Computed values

| Crystal | Symmetry | Functional | Nearest neighbours (Pu–P) [Å] | Nearest neighbours (Th–P) [Å] | Nearest neighbours (Ce–P) [Å] |
|---|---|---|---|---|---|
| Ce2 P6 Pu3 Th1 | C2/m | DFT (r2SCAN) | 2.88 | 2.92 | 2.93 |